First-principles data

compound; symmetry; system; method; result
L21 Pd2MnIn; -; neutral manganese monovacancy (V_Mn), Mn-rich growth conditions; DFT-r2SCAN; "ΔE_f without atomic relaxation 1.54 eV; change in net magnetisation -4.2 Bohr magnetons"
L11 PtCu; R-3m; neutral Cu vacancy, Cu-rich; DFT-r2SCAN; "ΔE_f without atomic relaxation 1.06 eV; change in net magnetisation 0.0 Bohr magnetons"
BaAl4O7; Pmn21; neutral barium monovacancy (V_Ba), Ba-rich growth conditions; DFT-r2SCAN; "ΔE_f without atomic relaxation 12.25 eV; change in net magnetisation 2 Bohr magnetons"
Pd5ZnSe; P4/mmm; neutral selenium monovacancy (V_Se), Se-rich growth conditions; DFT-r2SCAN; "ΔE_f without atomic relaxation 2.98 eV; change in net magnetisation 0.0 Bohr magnetons"
ordered Cd0.75Zn0.25Te; I-42m; neutral zinc monovacancy (V_Zn), Zn-rich growth conditions; r²SCAN+rVV10; "ΔE_f without atomic relaxation 2.92 eV; change in net magnetisation 0.0 Bohr magnetons"
Ce2N2Se; P-3m1; neutral selenium monovacancy (V_Se), Se-rich growth conditions; DFT-r2SCAN; ΔE_f without atomic relaxation 3.63 eV
Ba3Rh4Ge4; I-43m; neutral Rh vacancy, Rh-rich; DFT-r2SCAN; "ΔE_f without atomic relaxation 2.20 eV; change in net magnetisation 0.0 Bohr magnetons"
Ca2Co12P7; P-6; neutral cobalt monovacancy (V_Co), Co-rich chemical potentials, position 3j, (x, y, z) = (0.09, 0.39, 0); DFT-r2SCAN; "ΔE_f without atomic relaxation 1.13 eV; change in net magnetisation -1 Bohr magnetons"
LaGa2; P6/mmm; neutral gallium monovacancy (V_Ga), Ga-rich growth conditions; DFT-r2SCAN; ΔE_f without atomic relaxation 2.37 eV
ordered Zr0.75Ti0.25N; R-3m; neutral titanium monovacancy (V_Ti), Ti-rich growth conditions; DFT-r2SCAN; ΔE_f without atomic relaxation 4.20 eV
Ta2Si; I4/mcm; neutral silicon monovacancy (V_Si), Si-rich growth conditions; DFT-r2SCAN; "ΔE_f without atomic relaxation 3.85 eV; change in net magnetisation 0.0 Bohr magnetons"
Ba2AlNbO6; Fm-3m; neutral barium monovacancy (V_Ba), Ba-rich growth conditions; DFT-r2SCAN; "ΔE_f without atomic relaxation 10.33 eV; change in net magnetisation 0.0 Bohr magnetons"
Ba2S3; I41md; neutral sulfur monovacancy (V_S), Wyckoff position 8b (0, 0.32, 0.84), in the S-rich limit; r²SCAN+rVV10; "ΔE_f without atomic relaxation 1.53 eV; change in net magnetisation 0.0 Bohr magnetons"
Ni3Al4; Ia-3d; neutral nickel monovacancy (V_Ni), Ni-rich growth conditions; DFT-r2SCAN; "ΔE_f without atomic relaxation 1.93 eV; change in net magnetisation 0.0 Bohr magnetons"
ZnS; P3m1; neutral zinc monovacancy (V_Zn), under Zn-rich growth conditions, 1a site at x = 0, y = 0, z = 0.5; DFT-r2SCAN; ΔE_f without atomic relaxation 4.80 eV
AgCuAl2S4; I-42m; neutral Cu vacancy, Cu-rich; DFT-r2SCAN; ΔE_f without atomic relaxation 0.89 eV
Cu2InBS4; I-4; neutral boron monovacancy (V_B), B-rich growth conditions; DFT-r2SCAN; ΔE_f without atomic relaxation 2.86 eV
ordered In0.5Ga0.5N; Pmc21; neutral nitrogen monovacancy (V_N), Wyckoff position 2b (0.5, 0.36, 0.14), in the N-rich limit; DFT-r2SCAN; ΔE_f without atomic relaxation 1.85 eV
h-ZrRuAs; -; neutral zirconium monovacancy (V_Zr), Zr-rich growth conditions; DFT-r2SCAN; "ΔE_f without atomic relaxation 3.00 eV; change in net magnetisation 0.0 Bohr magnetons"
Y6Pd2Ag; Immm; neutral Y vacancy, site 8l at 0 0.31 0.24, Y-rich; DFT-r2SCAN; "ΔE_f without atomic relaxation 2.21 eV; change in net magnetisation 0.0 Bohr magnetons"
Rb6Si10O23; Amm2; neutral Rb vacancy, site 4d at 0 0.12 0.64, Rb-rich; DFT-r2SCAN; "ΔE_f without atomic relaxation 5.53 eV; change in net magnetisation 1 Bohr magnetons"
BaSn2; P-3m1; neutral tin monovacancy (V_Sn), Sn-rich growth conditions; DFT-r2SCAN; "ΔE_f without atomic relaxation 1.78 eV; change in net magnetisation 0.0 Bohr magnetons"
Zr3SiO8; I-42m; neutral oxygen monovacancy (V_O), Wyckoff 8i, x = 0.2, y = 0.2, z = 0.42, oxygen-rich growth; DFT-r2SCAN; "ΔE_f without atomic relaxation 6.52 eV; change in net magnetisation 0.0 Bohr magnetons"
LiTaO3; P-1; neutral Ta vacancy, Ta-rich; DFT-r2SCAN; "ΔE_f without atomic relaxation 18.78 eV; change in net magnetisation 1 Bohr magnetons"
SrZn13; Fm-3c; neutral zinc monovacancy (V_Zn), Wyckoff position 8b (0, 0, 0), in the Zn-rich limit; DFT-r2SCAN; ΔE_f without atomic relaxation 0.08 eV
A15 Nb3Ga; Pm-3n; neutral niobium monovacancy (V_Nb), Nb-rich growth conditions; DFT-r2SCAN; "ΔE_f without atomic relaxation 2.08 eV; change in net magnetisation 0.0 Bohr magnetons"
Sr2Bi2O2Se3; C2/m; neutral selenium monovacancy (V_Se), Wyckoff 4i, x = 0.37, y = 0, z = 0.29, selenium-rich growth; DFT-r2SCAN; "ΔE_f without atomic relaxation 2.82 eV; change in net magnetisation 0.0 Bohr magnetons"
ordered ZnTe0.2Se0.8; I-4m2; neutral tellurium monovacancy (V_Te), Te-rich growth conditions; DFT-r2SCAN; "ΔE_f without atomic relaxation 4.12 eV; change in net magnetisation 0.0 Bohr magnetons"
LaCuSb2; P4/nmm; neutral La vacancy, La-rich; r²SCAN+rVV10; "ΔE_f without atomic relaxation 5.12 eV; change in net magnetisation 0.0 Bohr magnetons"
monoclinic Bi4Ti3O12; -; neutral oxygen monovacancy (V_O), under O-rich growth conditions, 2a site at x = 0.08, y = 0.01, z = 0.32; DFT-r2SCAN; "ΔE_f without atomic relaxation 4.28 eV; change in net magnetisation 0.0 Bohr magnetons"
Y2Mo4O15; P21/c; neutral Mo vacancy, site 4e at 0.12 0.1 0.16, Mo-rich; DFT-r2SCAN; "ΔE_f without atomic relaxation 17.55 eV; change in net magnetisation 2 Bohr magnetons"
C14H13N5OZn; P-1; neutral oxygen monovacancy (V_O), O-rich growth conditions; r²SCAN+rVV10; "ΔE_f without atomic relaxation 4.66 eV; change in net magnetisation 0.0 Bohr magnetons"